At the r2SCAN+U level, Na2BaFeV2O8 (C2/m) shows a paramagnetic Curie temperature θ_p of 4.5 K.